1. HfS2/Bi2Te2S bilayer: r²SCAN+rVV10 binding energy per unit area 13.76 meV/Å^2, interlayer distance d 3.517 angstrom, dipole-induced potential step at the interface 0.093 eV
2. CsCl-type nickel monoaluminide, sheared by +6.75% between the [001] and [110] axes: PET-OMAD-S (machine-learned potential) (remark: without LO-TO splitting) maximum zone-center phonon frequency (no LO-TO splitting) 349 cm⁻¹
3. tetragonal calcium iron silicide (CaFeSi) [P4/nmm, tetragonal]: DFT-r2SCAN highest spin moment in any atom-centred sphere 2.56 μB
4. a-Zr0.6Si0.4O2 deposited on 1L-WSe2: dielectric-dependent PBE0 (remark: a learned potential made the glass; this method failed its lab check) theoretical insulator bandgap E_g 6.727 eV
5. Co2PtNi2 intermetallic, slab cut parallel to the (001) plane, thickness ≈ 8 Å, indexed as {110} in the underlying tetragonal cell, Pd substituted for the outermost Co: DFT-HSE06 D(E) averaged from about 0.2 eV below to about 0.2 eV above E_F 0.233 states/eV per atom, spin polarization near the Fermi level -13.43 %, largest atomic spin magnetic moment 2.270 μB
6. C2H3InO5 [I-42d]: r²SCAN+rVV10 and r²SCAN elastic stiffness C11 65.0 GPa, elastic stiffness C12 17.0 GPa, elastic stiffness C13 30.7 GPa, elastic stiffness C33 73.9 GPa, elastic stiffness C44 14.2 GPa, elastic stiffness C66 1.6 GPa
7. orthorhombic barium aluminum phosphide (Ba3AlP3) [Cmce, orthorhombic], holes: HSE06 with spin–orbit coupling thermoelectric power (TEP) at 600 K with doping of 1e+18 per cubic centimetre 665 μV/K, thermoelectric power (TEP) at 600 K with doping of 1e+19 per cubic centimetre 467 μV/K, thermoelectric power (TEP) at 600 K with doping of 1e+20 per cubic centimetre 273 μV/K, thermoelectric power (TEP) at 600 K with doping of 1e+21 per cubic centimetre 103 μV/K
8. monoclinic Ag2 Cd1 S1 Si1 Te3 [Cm, monoclinic]: r²SCAN+rVV10 and r²SCAN elastic stiffness C11 68.9 GPa, elastic stiffness C12 30.8 GPa, elastic stiffness C13 40.4 GPa, elastic stiffness C22 74.8 GPa, elastic stiffness C23 41.5 GPa, elastic stiffness C33 57.3 GPa
9. Cd4TeSe3 [P-43m], holes: r²SCAN with spin–orbit coupling (remark: The undoped crystal's own electrons and holes change the coefficient by 10 μV/K or more up to 10¹⁸ per cm³ at 900 K, and the second set's often at heavier doping and lower temperature too. Those values hang on the gap, and on giving electrons and holes the same relaxation time. r2SCAN usually makes a gap too narrow. HSE06 gives these bands a gap of 1.21 eV) thermoelectric power (TEP) at room temperature with doping of 1e+18 per cubic centimetre 498 μV/K, thermoelectric power (TEP) at room temperature with doping of 1e+19 per cubic centimetre 303 μV/K, thermoelectric power (TEP) at room temperature with doping of 1e+20 per cubic centimetre 130 μV/K, thermoelectric power (TEP) at room temperature with doping of 1e+21 per cubic centimetre 41 μV/K
10. orthorhombic CdSnO3 (cadmium metastannate) [Cmcm, orthorhombic]: N12 formation energy per atom -1.37 eV/atom
11. triclinic barium vanadium oxide (BaV3O8) [P-1, triclinic], at T = 300 K: r²SCAN+U phononic part of the thermal conductivity for heat flow along the crystallographic a axis 3.0 W m⁻¹ K⁻¹, κ_L along b 2.8 W m⁻¹ K⁻¹, phonon thermal conductivity parallel to c 1.8 W m⁻¹ K⁻¹
12. EuCr2(P2O7)2 [P-1]: r²SCAN+U μ_0M 0.61 T, spin polarization at E_F 100 %
13. Ag3BO3 [R-3c], holes: r²SCAN with spin–orbit coupling (remark: The undoped crystal's own electrons and holes change the coefficient by 10 μV/K or more up to 10¹⁸ per cm³ at 900 K, and the second set's often at heavier doping and lower temperature too. Those values hang on the gap, and on giving electrons and holes the same relaxation time. r2SCAN usually makes a gap too narrow. HSE06 gives these bands a gap of 2.20 eV) thermoelectric power (TEP) at 600 K with doping of 1e+18 per cubic centimetre 773 μV/K, thermoelectric power (TEP) at 600 K with doping of 1e+19 per cubic centimetre 574 μV/K, thermoelectric power (TEP) at 600 K with doping of 1e+20 per cubic centimetre 376 μV/K, thermoelectric power (TEP) at 600 K with doping of 1e+21 per cubic centimetre 177 μV/K
14. hexagonal MoS2 (molybdenum disulphide) [P-6m2, hexagonal]: r²SCAN and r²SCAN+rVV10 maximum polar LO phonon wavenumber 472 cm⁻¹
15. norsethite barium magnesium carbonate [R-3m, rhombohedral]: DFT-r2SCAN elastic stiffness C11 204 GPa, elastic stiffness C12 66.2 GPa, elastic stiffness C13 43.1 GPa, elastic stiffness C33 89.0 GPa, elastic stiffness C44 18.9 GPa, elastic stiffness C14 9.1 GPa
16. rhombohedral Sc2Pd3Sn2 intermetallic [R3m, rhombohedral]: DFT-r2SCAN number of 3d electrons per scandium atom in filled states 1.7, centroid of the occupied Sc 3d PDOS (E_F = 0) -2.28 eV, number of 4d electrons per palladium atom in filled states 9.3, centroid of the occupied Pd 4d PDOS (E_F = 0) -3.55 eV, number of 5s electrons per tin atom in filled states 1.4, centroid of the occupied Sn 5s PDOS (E_F = 0) -7.83 eV
17. trigonal Ti4Nb5 intermetallic [P-3m1, trigonal]: DFT-HSE06 volume 17.4 Å³/atom
18. triclinic Ba2 La2 O13 Si4 [P-1, triclinic]: DFT-r2SCAN elastic stiffness C44 64.9 GPa, elastic stiffness C55 43.7 GPa, elastic stiffness C66 32.1 GPa, elastic stiffness C14 12.8 GPa, elastic stiffness C15 2.1 GPa, elastic stiffness C16 10.2 GPa
19. orthorhombic thallium strontium copper bromide (Tl2SrCuBr5) [Cmc2_1, orthorhombic]: r²SCAN+rVV10 absolute value of the nuclear quadrupole coupling constant of copper 9.52 MHz, highest ν_NQR(Cu) 5.09 MHz
20. monoclinic La2RhSn2 intermetallic [C2/m, monoclinic]: DFT-r2SCAN CIE L* 74, color coordinate a* -2, colour coordinate b* 2, metric chroma C*_ab 3
21. PbO2 [Pnma]: r²SCAN with spin–orbit coupling (remark: The undoped crystal's own electrons and holes change the coefficient by 10 μV/K or more up to 10²¹ per cm³ at 300 K, up to 10²¹ at 600 K and up to 10²¹ at 900 K, and the second set's often at heavier doping and lower temperature too. Those values, of which some even have their sign reversed, hang on the overlap, and on giving electrons and holes the same relaxation time. r2SCAN can close a real gap) undoped conductivity σ along lattice vector c divided by scattering time τ at room temperature 3.2 ×10¹⁸ per Ω m s, undoped conductivity σ along lattice vector c divided by scattering time τ at 600 K 6.7 ×10¹⁸ per Ω m s, undoped conductivity σ along lattice vector c divided by scattering time τ at 900 K 11 ×10¹⁸ per Ω m s
22. orthorhombic calcium palladium oxide (Ca2PdO4) [Pbam, orthorhombic], Ca self-interstitial (Ca(i)): DFT-HSE06 (remark: further charges may be stable) (2+/0) defect level above the top of the valence band 0.93 eV, (2+/0) defect level below the bottom of the conduction band 1.51 eV
23. tetragonal TmMn12 intermetallic [I-4m2, tetragonal], dilute Sn impurity: DFT-r2SCAN (remark: it replaces Mn) solution energy at the solubility limit 1.35 eV, solute-induced volume change 8.2 Å³ per solute atom
24. monoclinic sodium zinc oxide (Na2Zn2O3) [P2_1/c, monoclinic], (10-2) surface plane, outermost layer Na, subsurface Zn: DFT-r2SCAN mean in-plane tensile surface stress 0.4 N/m
25. hexagonal WRh3 intermetallic [P6_3/mmc, hexagonal]: DFT-PBEsol D(E) averaged from about 0.4 eV below to about 0.4 eV above E_F 0.697 states/eV per atom, ω_max(Γ) of the simulation cell 254.4 cm⁻¹
26. tetragonal TaCu2Zn3 intermetallic [P4/mmm, tetragonal]: DFT-r2SCAN G 65.4 GPa, modulus of elasticity 171 GPa, Poisson's ratio ν 0.31, ρ 10.3 g cm⁻³, bulk modulus −V(∂P/∂V) 148 GPa, universal anisotropy index A^U 1.7
27. orthorhombic VAu5 intermetallic [Cmmm, orthorhombic], (010) surface plane, outermost layer 2 Au, subsurface VAu: DFT-r2SCAN m_loc of the uppermost V sites 2.54 μB
28. monoclinic thallium lead thorium selenide (Tl2PbThSe4) [P2/m, monoclinic]: r²SCAN+rVV10 shortest Th–Se distance 2.88 angstrom, shortest Pb–Se distance 3.06 angstrom, shortest Tl–Se distance 3.23 angstrom
29. monoclinic As2 B1 Rb3 [C2/c, monoclinic], sheared by +5.4% between the [001] and [010] axes: SevenNet-0 (machine-learned potential) (remark: doubtful: it relaxed to a cell whose proportions differ from the given one's by over 8%) ΔE vs. the undeformed cell 1.735 meV per atom, shear stress component 0.280 GPa
30. hexagonal titanium copper aluminum nitride (Ti4CuAlN2) [P-6m2, hexagonal]: DFT-r2SCAN ε′(633 nm) 4.7, imaginary relative permittivity (2nk) at 633 nm 16
31. Ag(111) deposited on monoclinic tungsten trioxide-type WO3(010): r²SCAN+rVV10 equilibrium interfacial distance d_0 1.76 angstrom
32. ilmenite-type manganese metastannate [R-3, rhombohedral]: PBEsol+DMFT at 600 K DMFT magnetic-ion character of the band-edge states (lesser of the two edge values, 0 if there is no gap or a broad band defines it) 0.00 %